DFT results

cubic MnNiRuAl in F4̄3m | r2SCAN | magnetic moment 4.07 μB per formula unit
monoclinic KTaW₆Si₆N₁₈ in C2/m | r2SCAN | magnetic moment 0.00 μB per formula unit
CaHfPt2Sb2 in P-4m2 | optB86b-vdW | magnetic moment 0.00 μB per formula unit
orthorhombic Hf₂Ti₂CrN₅ in Imm2 | LDA (remark: another spin order may be lower) | magnetic moment 2.09 μB per formula unit
10H-silicon carbide in P3m1 | r2SCAN | magnetic moment 0.00 μB per formula unit
hexagonal TaCl (tantalum monochloride) in P6₃/m | r2SCAN+rVV10 | magnetic moment 0.00 μB per formula unit
PbBi2O6 in P42/mnm | r2SCAN | magnetic moment 0.00 μB per formula unit
rhombohedral FePSe₃ in R3̄ | r2SCAN+rVV10 | magnetic moment 0.00 μB per formula unit
Ca2MgN2 in P21/c | r2SCAN | magnetic moment 0.00 μB per formula unit
rhombohedral LuCuTe₂ in R3m | r2SCAN+rVV10 | magnetic moment 0.00 μB per formula unit
Zr3Al2N in P4132 | r2SCAN (remark: the magnetic order is undecided) | magnetic moment 0.55 μB per formula unit
inverse Heusler Fe₂CoSi | r2SCAN | magnetic moment 5.25 μB per formula unit
GdAsSO2 in Cm | HSE06 (remark: another spin order may be lower) | magnetic moment 7.0 μB per formula unit
rhombohedral SmHfN₂ in R3̄m | r2SCAN (remark: 4f moments left out) | magnetic moment 0.00 μB per formula unit
tetragonal Pb₂Fe₂O₅ in I4̄m2 | r2SCAN+U | magnetic moment 0.00 μB per formula unit
hexagonal CaSc₃ in P6̄m2 | r2SCAN | magnetic moment 0.00 μB per formula unit
monoclinic Cs₅AlO₄ in C2/c | r2SCAN | magnetic moment 0.00 μB per formula unit
rhombohedral TlPbZrNbO₆ in R3m | HSE06 | magnetic moment 0.00 μB per formula unit
rhombohedral PtCu₂Be₃ in R3̄m | r2SCAN | magnetic moment 0.00 μB per formula unit
TiAuGa in P63/mmc | r2SCAN+rVV10 | magnetic moment 0.00 μB per formula unit
MgCdTe2 in I-42d | r2SCAN | magnetic moment 0.00 μB per formula unit
tetragonal CsVO₂ in I4̄2d | r2SCAN+U+rVV10 | magnetic moment 2.0 μB per formula unit
Sr2CaIrO6 in I4/m | r2SCAN | magnetic moment 0.00 μB per formula unit
cubic RbLi₃TiSe₄ in P4̄3m | r2SCAN+rVV10 | magnetic moment 0.00 μB per formula unit